{"compound": "AuTe₂Br", "space_group": "Cmcm", "method": "DFT-r2SCAN", "maximum-to-median ratio of the three plasma frequency components, calculated with r2SCAN": 1.4}